| Formula | Symmetry | System | Theory | Remark | Formation energy [eV] |
|---|---|---|---|---|---|
| In$_{6}$N$_{4}$PAs | P3m1, no. 156 | neutral arsenic-on-indium antisite defect (site 5 of 6), 36-atom cell, chemical potentials of the pure elements | MS1 | doubtful: it includes the strain energy of another functional's geometry | 2.10 |
| Ti$_{2}$V$_{8}$GeSi$_{5}$ | P1, no. 1 | neutral hydrogen in an interstitial position, 32-atom cell, chemical potentials of the pure elements | LDA | doubtful: it includes the strain energy of another functional's geometry | -0.70 |
| VMo$_{2}$ | I4/mmm, no. 139 | neutral molybdenum vacancy defect, molybdenum-rich, 27 atoms/cell | PBEsol | - | 4.10 |
| Ga$_{5}$AlP$_{2}$Sb$_{4}$ | P1, no. 1 | neutral gallium vacancy defect (site 3 of 3), 24-atom cell, chemical potentials of the pure elements | HSE06 | doubtful: it includes the strain energy of another functional's geometry | 3.21 |
| ScPt$_{4}$Al$_{3}$ | R-3m, no. 166 | neutral scandium vacancy defect, 32-atom cell, chemical potentials of the pure elements | N12 | doubtful: it includes the strain energy of another functional's geometry | 3.83 |
| InGa$_{3}$Te$_{2}$Se$_{2}$ | P3m1, no. 156 | neutral gallium-on-tellurium antisite defect (site 1 of 4), 48-atom cell, chemical potentials of the pure elements | LDA | doubtful: it includes the strain energy of another functional's geometry | 2.18 |
| Mg$_{3}$ZnO$_{4}$ | Imm2, no. 44 | neutral copper in an interstitial position, 32-atom cell, chemical potentials of the pure elements | HSE06 | doubtful: it includes the strain energy of another functional's geometry | 5.57 |
| In$_{3}$Ga$_{5}$Sb$_{8}$ | P3m1, no. 156 | neutral antimony vacancy defect (site 8 of 8), 48-atom cell, chemical potentials of the pure elements | LDA | doubtful: it includes the strain energy of another functional's geometry | 2.16 |
| Te$_{2}$O$_{5}$ | P2$_{1}$, no. 4 | neutral oxygen vacancy defect, Wyckoff position 2a at (0.33, 0.21, 0.22), O-rich limit | r²SCAN | - | 1.07 |
| MgZn7O8 | C2/m | neutral O vacancy (site 1 of 4), 48-atom cell, from the pure elements | r²SCAN+rVV10 | - | 5.38 |
| LaZrNO$_{2}$ | Pnma, no. 62 | neutral oxygen vacancy defect, 40-atom cell, chemical potentials of the pure elements | r²SCAN | - | 6.75 |
| CaY$_{2}$ZrP$_{4}$ | P2/m, no. 10 | neutral yttrium vacancy defect (site 2 of 2), 32-atom cell, chemical potentials of the pure elements | r²SCAN | - | 7.78 |
| ReOs2 | Cmcm | neutral Os vacancy, Os-rich | r²SCAN | - | 3.34 |
| WMo3S8 | P-6m2 | neutral Mo vacancy (site 2 of 2), 48-atom cell, from the pure elements | rev-vdW-DF2 | - | 6.73 |
| elpasolite Cs$_{2}$NaInBr$_{6}$ | - | neutral interstitial cesium, 30-atom cell, chemical potentials of the pure elements | mBEEF | doubtful: it includes the strain energy of another functional's geometry | 0.39 |
| Sc$_{6}$InAlN$_{8}$ | P-42m, no. 111 | neutral scandium vacancy defect (site 3 of 3), 32-atom cell, chemical potentials of the pure elements | PBEsol | - | 10.67 |
| La3CuN3 | P4/mmm | neutral La vacancy (6-fold site), 28-atom cell, from the pure elements | PET-OMat-S (machine-learned potential) | - | 4.05 |
| Zn$_{3}$Ga$_{2}$Ge$_{3}$N$_{8}$ | P-4, no. 81 | neutral gallium vacancy defect (site 1 of 2), 32-atom cell, chemical potentials of the pure elements | PBEsol | - | 7.51 |
| Zr4AuGa | P4/mcc | neutral Ga interstitial, 24-atom cell, from the pure elements | r²SCAN+SOC | - | 1.42 |
| ZnAl$_{4}$O$_{7}$ | C2/c, no. 15 | neutral zinc-on-aluminum antisite defect (site 2 of 2), 48-atom cell, chemical potentials of the pure elements | r²SCAN+rVV10 | doubtful: it includes the strain energy of another functional's geometry | 6.69 |
| Tl2HgSiSe4 | I-42m | neutral Tl vacancy, 32-atom cell, from the pure elements | PBEsol | - | 1.15 |
| Sr8Bi5Br | I-4 | neutral Sr vacancy, Sr-rich | r²SCAN+rVV10 | - | 3.00 |
| HfSnSSe$_{3}$ | P3m1, no. 156 | neutral sulfur-on-selenium antisite defect (site 1 of 6), 36-atom cell, chemical potentials of the pure elements | rVV10 | - | -0.33 |
| wurtzite-derived BeSiN$_{2}$ | - | neutral nitrogen vacancy defect, N-rich conditions | r²SCAN | - | 6.34 |
| Ag$_{2}$CdSiSe$_{4}$ | I-42m, no. 121 | neutral silicon vacancy defect, Si-rich conditions | r²SCAN+rVV10 | ends as Se on Si's site beside a vacancy of Se | 3.74 |
| MnAgAl2 | P4/mmm | neutral Mn-on-Ag antisite, 32-atom cell, from the pure elements | SevenNet-0 (machine-learned potential) | - | 0.25 |
| Nb4InSiC2 | P-6m2 | neutral Nb-on-In antisite, 32-atom cell, from the pure elements | mBEEF | doubtful: it includes the strain energy of another functional's geometry | 0.79 |
| Sr$_{3}$TaGa$_{2}$O$_{9}$ | P-3m1, no. 164 | neutral gallium vacancy defect, 30-atom cell, chemical potentials of the pure elements | r²SCAN | - | 10.93 |
| RhCoCu2Al6 | P3m1 | neutral antisite cobalt on the aluminum sublattice (Co_Al) (next to 6 Al, 4 Cu and 1 Rh), 30-atom cell, μ_i = μ_i(pure element) | PBEsol | - | 1.58 |
| La$_{6}$Sb$_{2}$AsTe$_{3}$ | P-1, no. 2 | neutral tellurium vacancy defect (site 2 of 2), 36-atom cell, chemical potentials of the pure elements | PET-OMat-S (machine-learned potential) | - | 4.07 |
| LaNbO$_{4}$ | I4$_{1}$/a, no. 88 | neutral lanthanum vacancy defect, La-rich conditions | r²SCAN | - | 14.86 |
| sillenite-type Bi$_{12}$SiO$_{20}$ | - | neutral oxygen vacancy defect, O-rich conditions | r²SCAN | - | 3.28 |